First-principles data

ordered Ta0.2Nb0.8Mo [P4/mmm] / BEEF-vdW / D(E) averaged from about 0.4 eV below to about 0.4 eV above E_F: 0.743 states/eV per atom
theta-Al2O3 [C2/m], (20-1) surface, ending in Al over O / r²SCAN / surface formation energy: 1.41 J m-2 [expt.: Al2O3 (phase not stated): mean surface energy = 0.905 J/m² (polycrystal)]
Cu2P2Zr [P-3m1], +3% [0001] uniaxial strain / HSE (remark: without LO-TO splitting) / highest optical phonon frequency at Γ: 329 cm^-1
RhGeTe3 [R-3], at 300 K / r2SCAN+rVV10 / lattice thermal conductivity: 12 W/(m·K) / κ_L (isotopically pure): 12 W/(m·K) / phonon thermal conductivity κ_ph in grains of size 100 nm: 4.6 W/(m·K) / lattice contribution to the thermal diffusivity: 8.1 mm²/s / heat capacity at constant volume (C_v): 1.48 MJ/(m³ K) / heat-capacity-weighted mean anharmonic linewidth relative to frequency (%): 0.79
AcAlGaH [P3m1] / r²SCAN / valence-band separation E_v1 − E_v2: 0.00 eV
Se8TlV5 [Cm] / r²SCAN / conduction-band density-of-states effective mass: 1.4 mₑ / effective conduction band density of states (300 K): 4e+19 cm^-3 / spacing of the two lowest conduction bands in the spin channel of the CBM: 0.10 eV / energy of the opposite-spin conduction band minimum above the CBM: 0.49 eV / hole eff. mass: 3.2 mₑ / hole DOS effective mass: 2.7 mₑ
B2Ba2MgO6 [R-3m], T = 600 K / r²SCAN / frequency at which the normalised accumulated lattice thermal conductivity reaches 50%: 84 cm^-1 / frequency at which the normalised accumulated lattice thermal conductivity reaches 90%: 297 cm^-1
GaMn6Sn [P4/mmm] / r²SCAN (remark: not the ground state) / D(E) averaged from about 0.2 eV below to about 0.2 eV above E_F: 1.049 states/eV per atom / degree of spin polarisation around E_F: -56.30 % / highest spin moment of any atom: 3.708 μB
B2O7Sn2 [C2/m] / r²SCAN / G: 116 GPa / elastic modulus: 296 GPa
Ba2In3MgPt4 [P-4m2] / r²SCAN / small-sphere absorption in water over the 400–700 nm range: 27 μm²/μm³ / small-sphere absorption in water over the 700–1350 nm range: 5.6 μm²/μm³
Ca2Cl5Na [Cmcm] / r2SCAN+rVV10 / V/N: 29.6 Å3/atom
ordered MgTe0.75Se0.25 [P-4m2], gap: G0W0 / r2SCAN+rVV10 with the gap of G0W0 from r2SCAN, with independent particles / largest principal static electronic refractive index n(0): 2.13 / single-oscillator energy E_0: 7.0 eV